Simulation summary

| Crystal | Case | Theory | Remark | Mixing energy relative to isostructural BiSbSeTe2 and BiSbSTe2 sheets [meV atom⁻¹] |
|---|---|---|---|---|
| Bi2Sb2SeSTe4 | atomically thin sheet | DFT (LDA) | doubtful: it includes the strain energy of another functional's geometry | 2.378 |